DFT results

With DFT-r2SCAN, we obtain for Li2YPuS4 [P2/m, monoclinic] an electron DOS mass mde of 11 m_e, a conduction band effective density of states Nc at room temperature of 9.3e+20 cm⁻³, a gap to the next-higher conduction band in the same spin channel of 0.12 eV, an absolute energy difference between the majority- and minority-spin conduction band edges of 0.60 eV, an effective mass of a hole (m*h) of 1.1 m_e and a mh* (DOS) of 1.7 m_e.

Calculations on K4ZnO3 [P-1, triclinic] with DFT-r2SCAN yield an electron DOS mass mde of 0.44 m_e, a conduction band effective density of states Nc at room temperature of 7.4e+18 cm⁻³, an energy offset of the second conduction band from the first of 1.30 eV, an effective mass of a hole (m*h) of 16 m_e, a mh* (DOS) of 15 m_e and an effective density of states in the valence band at room temperature of 1.4e+21 cm⁻³.